First-principles data

[DFT (LDA)] ZnSnCSe (space group I2_12_12_1): average DOS within approximately ±0.4 eV of the Fermi level = 0.063 states/eV per atom
[HSE03+SOC] Ta5Al3 (space group Fmmm), neutral Al vacancy (9-fold site), 32-atom cell: average DOS within approximately ±0.4 eV of the Fermi level = 0.455 states/eV per atom
[DFT-PBEsol] MnIn12 (space group Im-3): average DOS within approximately ±0.4 eV of the Fermi level = 0.500 states/eV per atom, spin polarisation in the vicinity of the Fermi level = -15.74 %, largest local magnetic moment (spin contribution) = 3.678 μB
[r²SCAN-L] SnGe9 (space group I-4m2), neutral Ge vacancy (site 5 of 5), 30-atom cell: average DOS within approximately ±0.4 eV of the Fermi level = 0.198 states/eV per atom